Simulation summary

According to r²SCAN+U, CsCo2O4 (space group I-4) has a cell volume (14 atoms) of 273.0 Å³.

At the rev-vdW-DF2 level, Tl3SI (space group #129) shows a cell volume of 360.5 Å³ and a number of formula units Z of 2.

At the optPBE-vdW level, intermetallic MgPtIn (space group #216) shows a cell volume of 261.4 Å³ and a number of formula units Z of 4.

At the PBEsol level, intermetallic MnAuZn2 (space group #123) shows a cell volume of 56.52 Å³ and a number of atoms in the cell of 4.

At the HSE06 level, zinc platinum oxide (ZnPtO3) (space group #161) shows a cell volume (hexagonal axes) of 314.2 Å³ and a number of formula units Z of 6.

According to GFN1-xTB (tight binding), ordered W0.75Mo0.25S2 (space group #44) has a cell volume of 411.8 Å³ and a number of atoms in the cell of 24.

According to r2SCAN, intermetallic CaPtAuIn2 (space group #129) has a cell volume (Z = 2) of 230.0 Å³ and a volume per atom of 23.00 Å³.

At the r²SCAN+rVV10 level, C9H5F3Hg (space group #19) shows a cell volume of 842.4 Å³, a number of atoms in the cell of 72 and a volume per atom of 11.70 Å³.

At the rigid-ion Morse (force field) level, SiO2 (space group #19) shows a cell volume (24 atoms) of 318.7 Å³.

According to PET-OMat-S (machine-learned potential), BaBe2P2 (space group P-3m1) has a cell volume of 95.11 Å³ and a number of formula units Z of 1.

According to PET-OMat-S (machine-learned potential), Ti2Ni3 (space group C2/m) has a cell volume (Z = 2) of 127.9 Å³.

According to r²SCAN+rVV10, nickel gallium selenide (Ni5GaSe2) (space group #139) has a cell volume (Z = 2) of 230.5 Å³.